crystal; symmetry; functional; result
Ni3CoFe; Imm2, no. 44; r2SCAN; "conventional cell volume 108.1 Å³; number of atoms in the cell 10"
AlGa3N3P; Cm, no. 8; PET-MAD-S 1.6 (machine-learned potential); "unit cell volume (Z = 2) 209.1 Å³; volume per atom 13.07 Å³"